Crystal & Space group & System & Functional & Result \\
\hline
orthorhombic YNiGa$_{2}$ & Cmcm & - & r²SCAN & wavelength at the reflectance minimum 410 nm; R at the reflectance dip 42 % \\
cubic Ga$_{8}$BiAs$_{7}$ & F$\bar{4}$3m & - & r²SCAN & lattice contribution to the thermal conductivity along a at 300 K (Boltzmann transport, r2SCAN functional) 18.62 W m-1 K-1; r2SCAN lattice thermal conductivity κ$_{L}$ in the b direction at 300 K from the phonon Boltzmann equation 18.62 W m-1 K-1; κ$_{L}$ along c at 300 K (r2SCAN-BTE) 18.62 W m-1 K-1; mean free path above which phonons carry half of the heat at 300 K (Boltzmann transport, r²SCAN) 112.7 nm; directionally averaged lattice thermal conductivity κ$_{l}$ at 300 K for a monoisotopic composition (Peierls–Boltzmann equation, r2SCAN) 18.87 W m-1 K-1; r2SCAN BTE 4ph share of heat-carrying phonon scattering at T = 300 K 9.3 % \\
triclinic BaSrLaBiO$_{6}$ & P$\bar{1}$ & conduction electrons & HSE06+SOC & highest power factor normalised by the relaxation time at 300 K 7.0 ×10¹⁰ W/(m K² s); highest power factor normalised by the relaxation time at 600 K 22 ×10¹⁰ W/(m K² s); highest power factor normalised by the relaxation time at 900 K 38 ×10¹⁰ W/(m K² s) \\
orthorhombic K$_{2}$BaO & Cmcm & - & r²SCAN & formation energy -1.31 eV per atom \\
monoclinic Zr$_{2}$FeP & P2$_{1}$/m & - & r²SCAN & plasma frequency ω$_{p}$ 2.27 eV; √⟨v_F²⟩ 2.62 ×10⁵ m/s; interconnect figure of merit ρλ 26.7 ×10⁻¹⁶ Ω m²; lowest plasma frequency ω$_{p}$ 1.54 eV; maximum Drude plasma frequency 2.79 eV; electrical resistivity times electron mean free path (ρ·λ) for transport along the best axis 17.7 ×10⁻¹⁶ Ω m² \\
HfZr2Rh3 & Immm & - & r²SCAN & DOS(E$_{F}$) (with SOC) 0.40 per eV per atom; atomisation energy per atom including spin-orbit effects 6.41 eV per atom \\
F-43m AlAs(110) on F-43m CdS(110) & - & - & r2SCAN+rVV10 with HSE06 band edges & valence band discontinuity ΔE$_{v}$ (positive if higher in AlAs) 0.92 eV \\
trigonal HfZr$_{2}$Co$_{3}$(10$\bar{1}$0) surface & P$\bar{3}$m1 & slab thickness = 7.7 Å & r²SCAN & computed E$_{gap}$ 0.00 eV \\
Pd6Ag3Sb & P21/m & - & HSE & computed E$_{gap}$ 0.00 eV \\
triclinic C$_{20}$H$_{16}$MnN$_{6}$O$_{10}$ & P$\bar{1}$ & - & r2SCAN+rVV10 & elastic constant C$_{24}$ 12.3 GPa; elastic constant C$_{25}$ -0.9 GPa; elastic constant C$_{26}$ -11.0 GPa; elastic constant C$_{34}$ 4.1 GPa; elastic constant C$_{35}$ -8.2 GPa; elastic constant C$_{36}$ -0.8 GPa \\
orthorhombic CsTaB$_{2}$O$_{6}$ & Pmn2$_{1}$ & Ce incorporated on the Ta sublattice (Ce$_\text{Ta}$) & r2SCAN with HSE06 band edges & number of unpaired electrons in the +1 charge state 0.00; number of unpaired electrons in the 0 charge state 1; number of unpaired electrons in the -1 charge state 0.00; number of unpaired electrons in the -2 charge state 1 \\
BiCdO3 & R3 & temperature: 900, bands: hse06, doping: 19 & r2SCAN's bands fitted to HSE06's (with spin-orbit coupling) & signed HSE06+SOC energy gap of the underlying bands (negative = overlap) 1.76 eV \\